tetragonal LiAlS2 (lithium aluminum disulfide) (#122); PBEsol; unit-cell volume 315.7 Å³; number of formula units Z 4